r²SCAN gives Fe3CoGa (Cm) (remark: metallic, and in good metals electrons carry most of the heat) a bulk over shear modulus of 2.09, a longitudinal sound speed of 5.73 km/s, a transverse sound speed of 3.10 km/s, a mean sound speed of 3.46 km/s, a Debye temperature of 450 K and a minimum lattice thermal conductivity of 1.3 W/(m K). r²SCAN predicts that La2Mg3Ni2Zn (Cm) (remark: metallic, and in good metals electrons carry most of the heat) has a bulk over shear modulus of 2.82, a longitudinal sound speed of 4.05 km/s, a transverse sound speed of 1.99 km/s, a mean sound speed of 2.23 km/s, a Debye temperature of 241 K and a minimum lattice thermal conductivity of 0.58 W/(m K).